When Ca3BiO6 (space group R-3) is calculated with r²SCAN, the isochoric heat capacity (50 K) is 33 J/(mol K), the isochoric heat capacity (100 K) is 95 J/(mol K), the isochoric heat capacity (200 K) is 176 J/(mol K), the isochoric heat capacity (298 K) is 209 J/(mol K), the isochoric heat capacity (600 K) is 238 J/(mol K) and the isochoric heat capacity (1000 K) is 245 J/(mol K).
We ran r²SCAN on tetragonal Nb5RuIr4 (space group #123) and found that its energy above hull is 59 meV/atom, its cohesive energy is 7.19 eV/atom, its states at Fermi level is 0.84 per eV per atom, its unenhanced Sommerfeld coefficient is 19.9 mJ/(mol K²), its density is 14.01 g/cm³ and its formation energy with spin-orbit coupling is -0.490 eV/atom.
When orthorhombic VNiPd (space group #47) is calculated with r²SCAN, the energy above hull is 49 meV/atom, the cohesive energy is 4.70 eV/atom, the states at Fermi level is 0.70 per eV per atom, the unenhanced Sommerfeld coefficient is 4.98 mJ/(mol K²) and the density is 9.34 g/cm³.
When tetragonal Sc3Pd2Ga (space group #123) is calculated with PBEsol+DMFT, the electronic heat capacity coefficient γ is 9.264 mJ/(mol K²).
We ran r²SCAN on hexagonal Ti4ZnC2S (space group #187) and found that its energy above hull is 40 meV/atom, its cohesive energy is 5.81 eV/atom, its states at Fermi level is 0.37 per eV per atom, its unenhanced Sommerfeld coefficient is 6.88 mJ/(mol K²) and its density is 4.95 g/cm³.
We ran r²SCAN on orthorhombic Ce3Ni2Si8 (space group #65) and found that its energy above hull is 55 meV/atom, its cohesive energy is 5.13 eV/atom, its states at Fermi level is 0.51 per eV per atom, its unenhanced Sommerfeld coefficient is 15.7 mJ/(mol K²) and its density is 5.58 g/cm³.
We ran r²SCAN on tetragonal Cr3CoIr4 (space group #139) and found that its energy above hull is 16 meV/atom, its cohesive energy is 5.66 eV/atom, its states at Fermi level is 0.72 per eV per atom, its unenhanced Sommerfeld coefficient is 13.60 mJ/(mol K²), its density is 15.37 g/cm³ and its formation energy with spin-orbit coupling is -0.205 eV/atom.
When tetragonal CaFeAuSi2 (space group #119) is calculated with PBEsol+DMFT (remark: not the ground state), the electronic heat capacity coefficient γ is 21.245 mJ/(mol K²).